First-principles data

Within r²SCAN, the (001) facet of ordered chalcopyrite SnZnP2 (remark: may be polar) is found to have a surface formation energy of 1.06 J/m2.
Within r²SCAN, Co4Ni3Ag in P2/m is found to have a magnetization M of 1.18 μB/atom.
Within r²SCAN, Y2Rh2Au in P4/mbm is found to have a real permittivity ε′ at 633 nm of -0.92 and an Im(ε) at 633 nm of 27.
Within r²SCAN, Y2In2BN5 in R-3m is found to have an effective mass of electrons of 0.17 mₑ.